bilayer with SnSe$_2$ on top of PtS$_2$
functional: HSE06 with r²SCAN's spin-orbit shift
calculated lower sheet's gap: 2.62 eV
calculated upper sheet's gap: 1.45 eV